HSE run on tetragonal WHf5 [#123] finished: calculated energy gap = 0.00 eV
HISS run on rhombohedral InSbTe2 (10-10) [#166], 7.7 Å slab finished: calculated energy gap = 0.64 eV
QSGW with the vertex run on defect chalcopyrite Ga2ZnSe4 [#82], r2SCAN-optimized structure finished: calculated energy gap = 3.07 eV; vs expt.: band gap 2.2 eV (defect chalcopyrite, 298 K, approximate)
optB88-vdW run on rhombohedral AsScSeTe2 [#166] finished: calculated energy gap = 0.42 eV
HSE run on LiTl2CrF6 [Fm-3m] finished: calculated energy gap = 4.48 eV
EV93 run on rhombohedral Zn4HgSe2Te3 (11-20) [#160], 4.2 Å slab finished: calculated energy gap = 2.18 eV
HSE run on NaV2AsO8 [C2/m] finished: calculated energy gap = 3.99 eV
N12 run on cubic SnRhTa [#216], (001)-plane biaxial strain: +4.5% finished: calculated energy gap = 0.71 eV
GGA-PBEsol run on tetragonal CoIrLu2 [#123], external pressure of 10 GPa finished: calculated energy gap = 0.00 eV
r²SCAN run on orthorhombic IrTi [#65] finished: calculated energy gap = 0.00 eV; vs expt.: IrTi (phase not stated): band gap 0 eV (a metal, no gap)
HSE run on orthorhombic Sn2Pd2TaSc [#31] finished: calculated energy gap = 0.60 eV
r²SCAN run on orthorhombic Fe6V11B2 [#65] finished: calculated energy gap = 0.00 eV
mBJ run on triclinic Li2HPSe4 [#1] finished: calculated energy gap = 2.39 eV
r2SCAN+rVV10 run on monoclinic Hg2AuRh3Y2 [#6] finished: calculated energy gap = 0.00 eV
GGA-PBEsol run on monoclinic MoWY2Ge2C [#8], +1.5% strain applied along the [001] axis finished: calculated energy gap = 0.00 eV
HSE run on monoclinic ScMnMgS4 [#15] finished: calculated energy gap = 1.23 eV